{"compound": "Ba2Cd3Ag", "space_group": "R-3m", "method": "PBEsol", "volume [Å³/atom]": 27.8}
{"compound": "Ta3V2", "space_group": "Fmmm", "method": "r2SCAN", "volume [Å³/atom]": 16.2}
{"compound": "RaTe2", "space_group": "I4/mcm", "method": "r²SCAN+rVV10", "volume [Å³/atom]": 41.3}
{"compound": "CaTb3Y12N16", "space_group": "P4/mmm", "method": "r2SCAN", "volume [Å³/atom]": 14.9}